First-principles data

According to derived from the RPA on the volume (on r2SCAN's orbitals), Co<sub>5</sub>V in No. 65 has a density calculated in the random-phase approximation of 8.80 g/cm3.